Zn3Mg3S2Se4 (No. 8); r²SCAN; unit cell volume: 559.9 Å³; number of formula units Z: 2
VInP2Br2 (No. 187); PBE+D3(BJ); unit cell volume (Z = 1): 137.0 Å³; volume per atom: 22.83 Å³
Co2InNa3O6 (No. 12); GGA-PBEsol; unit cell volume: 248.6 Å³; number of atoms in the cell: 24
rhombohedral DyOF; r²SCAN; unit cell volume (hexagonal axes, 18 atoms): 234.2 Å³